We ran HSE06+BSE on RhKO$_{2}$ (No. 160) and found that its photon energy of the first optically allowed exciton resonance is 3.085 eV. When PtRbCsH$_{2}$ (No. 160) is calculated with HSE06+BSE, the photon energy of the first optically allowed exciton resonance is 1.880 eV.